{"formula": "CsKBe2Br6", "sg": "Cm, No. 8", "case": "+1.5% (100) biaxial strain, out-of-plane dimension fixed", "xc": "GGA-PBEsol", "mean electronic relative permittivity": 2.915, "long-wavelength refractive index (mean over directions)": 1.707}
{"formula": "Ca2Ti3O8", "sg": "C2/m, No. 12", "case": "H interstitial, at the defect's most favorable μ limit", "xc": "r²SCAN with HSE06 band edges", "remark": "further charges may be stable", "formation energy with Fermi level at valence band top (charge +1) [eV]": -2.37, "formation energy with Fermi level at valence band top (charge 0) [eV]": 1.36, "formation energy with Fermi level at valence band top (charge -1) [eV]": 5.82}
{"formula": "Ni2RhInB", "sg": "P4/mmm, No. 123", "xc": "r²SCAN", "width of hyperbolic range [eV]": 0.00, "mean interband ε2 from 800 to 2500 nm": 26}
{"formula": "CsScH2P2O8", "sg": "P21/c", "xc": "r²SCAN", "remark": "doubtful", "hole mass (harmonic mean over directions) [m_e]": 2.828}
{"formula": "W1−xVx (x = 0.75)", "sg": "Im-3m, No. 229", "case": "random alloy", "xc": "r²SCAN", "mean nearest neighbour distances (W–W) [Å]": 2.67, "mean nearest neighbour distances (W–V) [Å]": 2.63, "mean nearest neighbour distances (V–V) [Å]": 2.61}
{"formula": "NpMn2Si2", "sg": "I4/mmm, No. 139", "xc": "r²SCAN", "theoretical band gap with spin-orbit coupling [eV]": 0.00}
{"formula": "HfMnIr2", "sg": "Fm-3m", "xc": "r²SCAN", "density [g/cm³]": 16.2}
{"formula": "Gd3CuSiS7", "sg": "P6_3, No. 173", "xc": "r²SCAN", "mean electron effective mass [electron masses]": 1.20}
{"formula": "YNiSi", "sg": "Pnma, No. 62", "xc": "r²SCAN", "shear modulus [GPa]": 66, "Young's modulus [GPa]": 167}
{"formula": "ScAlSi2", "sg": "I-4m2, No. 119", "xc": "r²SCAN", "field gradient Vzz (Sc) [×10²¹ V/m²]": 0.05, "field gradient's asymmetry (Sc)": 0.00, "quadrupole coupling size (Sc) [MHz]": 0.252, "highest NQR line (Sc) [MHz]": 0.054, "field gradient Vzz (Al) [×10²¹ V/m²]": -0.65, "field gradient's asymmetry (Al)": 0.00}
{"formula": "Ga2AlN2P", "sg": "Imm2, No. 44", "case": "(100) plane strained biaxially by +0.5%", "xc": "B1WC", "theoretical smallest direct gap [eV]": 1.140}
{"formula": "NbCo6Ti5", "sg": "Cmmm, No. 65", "case": "at 2 GPa", "xc": "SevenNet-0 (machine-learned potential)", "volume [Å³ per atom]": 13}